We ran PET-OMAD-S (machine-learned potential) on Sn6Si3Ge (R3m, No. 160) and found that its unit cell volume (hexagonal axes) is 860.6 Å³ and its number of formula units Z is 3.